First-principles data

CdKP [Pnma] | HSEsol | magnetic moment: 0.00 μB/formula unit
AgNiCo [I4mm] | DFT (PBEsol) (remark: another spin order may be lower) | total magnetic moment: 2.29 μB/formula unit
VCsAs2O7 [C2] | WC (remark: another spin order may be lower) | magnetic moment per formula unit: 2.00 μB
zinc-blende MnO | DFT (r2SCAN) | total magnetic moment per formula unit: 0.00 μB
scheelite-type W2GdNaO8 [I-4] | r2SCAN+U+rVV10 (remark: the magnetic order is undecided) | magnetic moment: 7.00 μB/formula unit
Sr3LaFeO6 [R-3c] | DFT (r2SCAN) | magnetic moment per formula unit: 0.00 μB
Au2AgZr6 [Fmmm] | DFT (PBEsol) | total magnetic moment per formula unit: 0.00 μB
Al7Pd16Ti3Zr3 [P4/mmm] | DFT (r2SCAN) | total spin moment: 0.00 μB/formula unit